Simulation summary

crystal, space group, method, C_abs/V of a small sphere in water (400–700 nm) [μm²/μm³], C_abs/V of a small sphere in water (700–1350 nm) [μm²/μm³]
YAu4ZnAl2, R-3m, DFT-r2SCAN, 20, 2.9